Simulation summary

With HSE06@PBE, we obtain for lead tetrafluoride (I4/mmm) (biaxially strained by +1.5% in the (001) plane) a computed minimum direct band gap of 4.063 eV.